Simulation summary

r2SCAN+rVV10 gives As2Ba3S8 (R-3m, No. 166) a splitting of the top two valence bands of 0.01 eV.